DFT results

compound; symmetry; method; hole mobility from full matrix elements [cm²/(V s)]
ZnIn2SnO6; R3; full matrix elements in PBEsol, on HSE06's bands; 2.1